According to r2SCAN meta-GGA, L10-ordered GaMn has a density of 7.31 g/cm³, an energy above competing phases of -52 meV/atom, a cohesive energy of 3.27 eV/atom and a states at Fermi level of 0.33 per eV per atom.
According to r2SCAN+rVV10, niobium nitride (Fm-3m, cubic) has a density of 8.32 g/cm³, a cohesive energy of 6.97 eV/atom and a states at Fermi level of 0.421 per eV per atom. Measurements on NbN (Fm-3m) find a density of 8.43 g/cm³ (B1 (NaCl)) and a cohesive energy of 7.405 eV per atom (NaCl type).
At the r2SCAN meta-GGA level, VCu2CsSe4 (Ama2, orthorhombic) shows a density of 4.83 g/cm³, an energy above competing phases of -24 meV/atom and a cohesive energy of 3.77 eV/atom.
According to r2SCAN meta-GGA, CuFe4Ti5 (P4/mmm, tetragonal) has a density of 6.56 g/cm³.
At the r2SCAN+rVV10 level, Bi3SbS6 (Pmc21) shows a density of 6.26 g/cm³, an energy above competing phases of 3 meV/atom and a cohesive energy of 3.31 eV/atom.
At the r2SCAN meta-GGA level, Ga5Ag (P4/mmm, tetragonal) shows a density of 7.23 g/cm³.
At the r2SCAN meta-GGA level, Sn7Be16WGe8As32 (P-4, tetragonal) shows a density of 5.13 g/cm³, an energy above competing phases of 45 meV/atom and a cohesive energy of 3.55 eV/atom.
According to r2SCAN meta-GGA, Cd4MgSSe4 (R3m, rhombohedral) has a density of 4.943 g/cm³, a mean distance to the nearest neighbour of 2.597 Å, a lattice constant a of 4.275 Å, a lattice constant c of 52.34 Å and a mean distance from the Cd site to its 4 nearest neighbours of 2.626 Å.
At the r2SCAN meta-GGA level, PdAu9Ta12N10 (Pm) shows a density of 16.40 g/cm³, an energy above competing phases of 42 meV/atom, a cohesive energy of 6.38 eV/atom and a states at Fermi level of 0.19 per eV per atom.
At the r2SCAN meta-GGA level, Zr0.55Hf0.26Si0.12B0.07 metallic glass (remark: a learned potential made the glass) shows a density of 8.062 g/cm³, a mean coordination of 11.81, a mean bond length of 3.079 Å and a formation energy of -0.169 eV/atom.
At the r2SCAN+rVV10 level, a-S0.5Ge0.35Te0.15 (remark: a learned potential made the glass) shows a density of 3.52 g/cm³.
At the r2SCAN+rVV10 level, Al3AgAs2Te2 (P-4m2, tetragonal) shows a density of 4.69 g/cm³, an energy above competing phases of 32 meV/atom and a cohesive energy of 3.66 eV/atom.